Computed values

orthorhombic scandium vanadium oxide (ScVO4) [Cmcm, orthorhombic] by r²SCAN → unit-cell volume (Z = 4) 314.3 Å³
MnFeC2O6 [R-3] by GGA-PBEsol → unit-cell volume (hexagonal axes, 30 atoms) 290.2 Å³
rhombohedral V6Fe7 intermetallic [R-3m, rhombohedral] by SevenNet-0 (machine-learned potential) → unit-cell volume (hexagonal axes) 461.2 Å³, number of atoms in the cell 39
Ba2SrIn2Bi4 [C2/m] by r2SCAN+rVV10 → unit-cell volume 647.1 Å³, number of atoms in the cell 18
chrysoberyl (Al2BeO4) by SCAN → unit-cell volume 226.2 Å³, number of formula units Z 4, volume per atom 8.080 Å³
rhombohedral potassium gadolinium oxide (KGdO2) [R-3m, rhombohedral] by r²SCAN → unit-cell volume (hexagonal axes) 199.6 Å³, number of formula units Z 3
wurtzite CdTe [P6_3mc, hexagonal] by GGA-PBEsol → unit-cell volume (4 atoms) 137.5 Å³, volume per atom 34.37 Å³
rhombohedral Al7PAs2Sb4 [R3m, rhombohedral] by r²SCAN → unit-cell volume (hexagonal axes, 42 atoms) 1101 Å³